Simulation summary

- rhombohedral NaBiSe₂ in R-3m: PBEsol on HSE06 bands + spin-orbit coupling directionally averaged electron mobility at 300 K 129.3 cm2/V·s, ab-plane electron mobility μe at T = 300 K 165.0 cm2/V·s, c-axis electron mobility at 300 K 58.08 cm2/V·s